Computed values

## Nb1 Pt1 in #51
RPA@r2SCAN results
formation energy per atom: -0.69 eV per atom

## Cs2SF4Cl2 in I4/m
PBEsol results
formation energy per atom: -1.83 eV per atom

## C1 Cd1 Sc2 Sn1 in #123
r2SCAN results
formation energy per atom: -0.45 eV per atom

## Ni1 Pd3 Sn6 in #14
r2SCAN results
formation energy per atom: -0.26 eV per atom

## CaLaIn4 in Imm2
r2SCAN+SOC results
formation energy per atom: -0.60 eV per atom

## C1 Si3 in #8
PBEsol results
formation energy per atom: 0.13 eV per atom

## CsLiS in R-3m
PBEsol results
formation energy per atom: -1.07 eV per atom

## Al1 Ca2 Cu1 Ir1 in #44
r2SCAN results
formation energy per atom: -0.48 eV per atom

## Sc3Cu4Ga2 in P-3m1
r2SCAN results
formation energy per atom: -0.37 eV per atom

## Be2 Ge1 N4 Si1 in #82
r2SCAN results
formation energy per atom: -1.07 eV per atom

## Ge0.619Si0.381O2 in P42/mnm, random alloy
r2SCAN results
formation energy per atom: -2.20 eV per atom

## Co1 Cu5 O13 Sc6 in #38
r2SCAN+U results
formation energy per atom: -2.64 eV per atom

## Mo2 V3 in #166
r2SCAN results
formation energy per atom: -0.12 eV per atom

## As2 Sn1 Te4 in #166
r2SCAN results
remark: doubtful: it includes the strain energy of another functional's geometry
formation energy per atom: -0.05 eV per atom

## Ga1 N3 Sr3 in #160
r2SCAN results
formation energy per atom: -0.69 eV per atom

## O24 P7 V4 in #2
r2SCAN+U results
formation energy per atom: -2.50 eV per atom